Simulation summary

| crystal | symmetry | case | method | remark | surface energy per unit area [J/m2] |
|---|---|---|---|---|---|
| CdHg2S3 (cadmium mercury sulfide) | No. 44 | (100) surface plane, t_film = 4.1 Å | hybrid DFT (HSE06) | - | 0.2 |
| Y6Cu2Ag | Immm | (110) surface | r2SCAN+rVV10 | - | 1.2 |
| sodalite-type Sr4Al6O12S | - | (110) surface plane | DFT (r2SCAN) | - | 1.3 |
| SnGe2O6 | No. 15 | (11-1) surface plane, top layer O, then Ge | DFT (r2SCAN) | - | 0.9 |
| CaFe3O5 (calcium iron oxide) | No. 63 | (130) surface plane, top layer CaO, then 2 O | r2SCAN+U | - | 0.9 |
| Sr3In2As4 | C2/m | (010) surface, 8.7 Å film | DFT (r2SCAN) | - | 0.7 |
| Mg2PtO4 (magnesium platinum oxide) | No. 95 | (110) surface plane | r2SCAN+rVV10 | - | 1.7 |
| Rh2NiAl4 intermetallic | No. 166 | (11-20) surface plane, t_film = 10.3 Å | PET-OMat-S (machine-learned potential) | - | 1.6 |
| GaCrNbO6 (gallium chromium niobium oxide) | No. 102 | (100) surface plane, top layer 3 O, then GaCrNb | DFT (r2SCAN) | - | 0.9 |
| NaSCN | Pnma | (211) surface | DFT (r2SCAN) | - | 0.2 |
| Tm2NiSn6 | Cmmm | (041) surface, no spin | r2SCAN+rVV10 | - | 1.1 |
| Ag3Au3Ge4Si6P12 | No. 160 | (01-12) surface plane | DFT (r2SCAN) | perhaps lowered by a distortion | 1.0 |
| SrCuSb (strontium copper antimonide) | No. 194 | (10-10) surface plane, top layer Cu (out of CuSb), then Sb (out of CuSb) and 2 Sr | r2SCAN+rVV10 | - | 0.9 |
| Hf3TiBi2P2 (hafnium titanium bismuth phosphide) | No. 156 | (11-20) surface plane, t_film = 9.4 Å | GAM | doubtful: it includes the strain energy of another functional's geometry | 1.3 |
| MoCr2MnAl2 | P4mm | (100) surface, ending in half a plane of CrMnAl over MoCrAl | DFT (r2SCAN) | - | 2.2 |
| ZrTi2Bi | Cmcm | (110) surface | DFT (r2SCAN) | - | 1.0 |
| Sc2Te3 (scandium telluride) | No. 148 | (11-20) surface plane, t_film = 14.1 Å | optB86b-vdW | doubtful: it includes the strain energy of another functional's geometry | 0.7 |
| ordered PbS0.5Se0.5 | No. 129 | (110) surface plane, t_film = 12.3 Å | r2SCAN+SOC | - | 0.1 |
| Pd4CuAl3 intermetallic | No. 123 | (110) surface plane, t_film = 6.4 Å | DFT (r2SCAN) | - | 1.4 |
| Ti4MnRu3 | P4/mmm | (203) surface | DFT (r2SCAN) | - | 2.8 |
| Mg6Ge2Si | Immm | (013) surface | DFT (r2SCAN) | - | 0.7 |
| NiRh4Al3 | P4/mmm | (101) surface, ending in half a plane of Al over 2 Rh | DFT (r2SCAN) | - | 2.6 |
| Zr2Sn intermetallic | No. 62 | (101) surface plane | DFT (r2SCAN) | - | 1.6 |
| Cs6SBr | C2/m | (131) surface | r2SCAN+rVV10 | - | 0.1 |
| LaBN2 | No. 2 | (1-10) surface plane, top layer N, then B2N | DFT (r2SCAN) | - | 1.1 |
| La5AuSe4 | Immm | (105) surface, ending in La5AuSe4 over La5AuSe4 | r2SCAN+rVV10 | - | 0.8 |
| Ba5Rh6O18 (barium rhodium oxide) | No. 204 | (100) surface plane | DFT (r2SCAN) | perhaps lowered by a distortion | 0.8 |
| chalcopyrite CdGeP2 | - | (100) surface plane | DFT (r2SCAN) | - | 0.8 |
| ScHg2Sn intermetallic | No. 63 | (010) surface plane | r2SCAN+rVV10 | - | 0.8 |
| HgBi2 intermetallic | No. 164 | (11-20) surface plane | r2SCAN+rVV10 | - | 0.5 |
| Ba2As (barium arsenide) | No. 139 | (110) surface plane, top layer half a layer of Ba, then BaAs | r2SCAN+rVV10 | - | 0.4 |
| K3BaNb2Mo2O12 | No. 43 | (210) surface plane | DFT (PBEsol) | - | 1.1 |